Simulation summary

Compound, Space group, Functional, Result
Rb₄SiTe₄, P4₂/nmc, r2SCAN+rVV10, EFG tensor eigenvalue V_zz for Rb -2.27 ×10²¹ V/m²; EFG asymmetry parameter η at the Rb site 0.93; absolute value of the nuclear quadrupole coupling constant of rubidium 7.31 MHz; highest pure quadrupole resonance frequency of rubidium 4.15 MHz; EFG tensor eigenvalue V_zz for Si 0.35 ×10²¹ V/m²; EFG asymmetry parameter η at the Si site 0.00
2H-silver nickel oxide, P6₃/mmc, r2SCAN+U, average interband ε₂ between 800 and 2500 nm 6.8